CoPtGe2 [Pmc21] by r2SCAN meta-GGA => main component Vzz of the EFG tensor at Co -1.84 ×10²¹ V/m², electric field gradient asymmetry η at the cobalt nucleus 0.44, absolute value of the nuclear quadrupole coupling constant of cobalt 18.7 MHz, position of the highest-frequency peak in the cobalt NQR spectrum 3.93 MHz
Ca2Pd5Zn12 [R-3m] by r2SCAN meta-GGA => main component Vzz of the EFG tensor at Ca 0.18 ×10²¹ V/m², electric field gradient asymmetry η at the calcium nucleus 0.00, absolute value of the nuclear quadrupole coupling constant of calcium 0.182 MHz, position of the highest-frequency peak in the calcium NQR spectrum 0.039 MHz
Ni6GaGe [P4/mmm] by r2SCAN meta-GGA => main component Vzz of the EFG tensor at Ga 0.08 ×10²¹ V/m², electric field gradient asymmetry η at the gallium nucleus 0.00, absolute value of the nuclear quadrupole coupling constant of gallium 0.317 MHz, position of the highest-frequency peak in the gallium NQR spectrum 0.158 MHz, main component Vzz of the EFG tensor at Ge 0.10 ×10²¹ V/m², electric field gradient asymmetry η at the germanium nucleus 0.00
SrCuGa3 [I4mm] by r2SCAN meta-GGA => main component Vzz of the EFG tensor at Sr 3.24 ×10²¹ V/m², electric field gradient asymmetry η at the strontium nucleus 0.00, absolute value of the nuclear quadrupole coupling constant of strontium 23.9 MHz, position of the highest-frequency peak in the strontium NQR spectrum 3.98 MHz, main component Vzz of the EFG tensor at Cu -1.18 ×10²¹ V/m², electric field gradient asymmetry η at the copper nucleus 0.00
γ-YDS by r2SCAN meta-GGA => main component Vzz of the EFG tensor at Y 9.65 ×10²¹ V/m², electric field gradient asymmetry η at the yttrium nucleus 0.44, main component Vzz of the EFG tensor at Si 1.93 ×10²¹ V/m², electric field gradient asymmetry η at the silicon nucleus 0.55
RbCaScBr6 [P-31c] by r²SCAN+rVV10 => main component Vzz of the EFG tensor at Br 10.7 ×10²¹ V/m², electric field gradient asymmetry η at the bromine nucleus 0.69, absolute value of the nuclear quadrupole coupling constant of bromine 79.7 MHz, position of the highest-frequency peak in the bromine NQR spectrum 42.9 MHz
PbLuCuSeS2 [Cmcm] by r2SCAN meta-GGA => main component Vzz of the EFG tensor at Cu 2.98 ×10²¹ V/m², electric field gradient asymmetry η at the copper nucleus 0.77, absolute value of the nuclear quadrupole coupling constant of copper 15.9 MHz, position of the highest-frequency peak in the copper NQR spectrum 8.69 MHz, main component Vzz of the EFG tensor at Se -10.5 ×10²¹ V/m², electric field gradient asymmetry η at the selenium nucleus 0.34
Mg2Pd5Pt4 [P-1] by r2SCAN meta-GGA => main component Vzz of the EFG tensor at Mg -0.69 ×10²¹ V/m², electric field gradient asymmetry η at the magnesium nucleus 0.62, absolute value of the nuclear quadrupole coupling constant of magnesium 3.32 MHz, position of the highest-frequency peak in the magnesium NQR spectrum 0.935 MHz
Ca5Ni [Pnma] by r2SCAN meta-GGA => main component Vzz of the EFG tensor at Ni -2.05 ×10²¹ V/m², electric field gradient asymmetry η at the nickel nucleus 0.64, absolute value of the nuclear quadrupole coupling constant of nickel 8.04 MHz, position of the highest-frequency peak in the nickel NQR spectrum 4.29 MHz
Hf3Rh2Si3 [Cmcm] by r2SCAN meta-GGA => main component Vzz of the EFG tensor at Rh -2.16 ×10²¹ V/m², electric field gradient asymmetry η at the rhodium nucleus 0.72
Ni3VSeS3 [R3m] by r2SCAN meta-GGA => main component Vzz of the EFG tensor at Ni 1.96 ×10²¹ V/m², electric field gradient asymmetry η at the nickel nucleus 0.29, absolute value of the nuclear quadrupole coupling constant of nickel 7.67 MHz, position of the highest-frequency peak in the nickel NQR spectrum 3.89 MHz, main component Vzz of the EFG tensor at V 0.61 ×10²¹ V/m², electric field gradient asymmetry η at the vanadium nucleus 0.00
CeAgAs2 [P4/nmm] by r2SCAN meta-GGA => main component Vzz of the EFG tensor at Ag -0.56 ×10²¹ V/m², electric field gradient asymmetry η at the silver nucleus 0.18